Computed values

We ran r2SCAN+rVV10 on a film of SnTe(110) on Ga2AsP(112) [zincblende (110)] and found that its W_sep is 0.51 J m⁻², its shortest distance across the interface is 2.58 Å and its interface dipole (ID) is -0.38 eV.

When the La-Si pair (La_Zr–Si_Hf) in ordered Hf0.5Zr0.5O2 in Pc, no. 7 (ordered alloy) is calculated with HSE, the charge-state transition level (0/-) referenced to the VBM is 0.94 eV and the charge-state transition level (0/-) under the CBM is 4.64 eV.

Measurements on unstrained SiC (phase not stated) find an electronic permittivity of 6.7 (table mostly at 300 K) and a refractive index of 2.67 (at 589 nm). We ran r²SCAN on 8H-SiC in P63mc, no. 186 (+3% uniaxial deformation along [1-100]) and found that its lowest optical-branch frequency at the BZ center (negative for an imaginary mode) is 113.1 cm⁻¹, its one-third of the trace of the high-frequency dielectric tensor is 6.665 and its orientationally averaged refractive index in the long-wavelength limit is 2.582.

We ran r²SCAN on tetragonal ordered Ga0.8Al0.2P in I-4, no. 82 and found that its lowest optical-branch frequency at the BZ center (negative for an imaginary mode) is 120.4 cm⁻¹, its mean κ_lat (T = 300 K) is 57.64 W/m·K, its κ_lat ⊥ c at 300 K is 57.34 W/m·K, its lattice thermal conductivity in the c direction at 300 K is 58.24 W/m·K and its isotropic average of the lattice thermal conductivity tensor at 300 K in the absence of isotopic disorder is 59.34 W/m·K.

We ran r2SCAN+rVV10 on tetragonal Sr2Y4Sb3N2 in I4/mmm, no. 139 and found that its real part of the dielectric function at 633 nm is 8.0 and its imaginary part of the dielectric function at 633 nm is 6.3.

When monoclinic Cs4HBrCl2 in P2/m, no. 10 is calculated with r2SCAN+rVV10, the average atomic basin volume of cesium from Bader analysis is 41.6 Å³, the average atomic basin volume of hydrogen from Bader analysis is 26.4 Å³, the average atomic basin volume of bromine from Bader analysis is 45.6 Å³ and the average atomic basin volume of chlorine from Bader analysis is 39.9 Å³.

When cubic FeTe2 in Pa-3, no. 205 is calculated with r²SCAN, the second-order elastic constant C11 is 88.7 GPa, the second-order elastic constant C12 is 9.7 GPa and the second-order elastic constant C44 is 35.1 GPa.

When electrons in Cu3PO4 in P-3m1 is calculated with HSE06 + SOC, the (S²σ/τ)_max at T = 300 K is 9.1 ×10¹⁰ W/(m K² s), the (S²σ/τ)_max at T = 600 K is 20 ×10¹⁰ W/(m K² s) and the (S²σ/τ)_max at T = 900 K is 30 ×10¹⁰ W/(m K² s).